crystal  space group  theory  result
C6H4ClBi3  #2  rVV10  cell volume V (Z = 2) 479.5 Å³
Sr2Co2O5  Ima2  PBEsol  cell volume V 453.2 Å³; number of atoms in the cell 36
Cs2PbCl6  Fm-3m  PET-MAD-S 1.6+D3(BJ) (machine-learned potential)  cell volume V (Z = 4) 1127 Å³
A15 Cr3Rh  -  MS0  cell volume V 95.40 Å³; number of atoms in the cell 8; volume per atom 11.93 Å³
Pb4 S1 Se2 Te1  #160  GFN1-xTB (tight binding)  cell volume V (hexagonal axes) 630.7 Å³; number of formula units Z 3; volume per atom 26.28 Å³
BaNi2Ga2  Cmcm  r2SCAN  cell volume V (20 atoms) 421.8 Å³; volume per atom 21.09 Å³
Ba1 Cu1 In1  #62  r2SCAN  cell volume V 322.4 Å³; number of formula units Z 4; volume per atom 26.87 Å³
B1 Fe6 Ge2  #189  r2SCAN  cell volume V (9 atoms) 102.4 Å³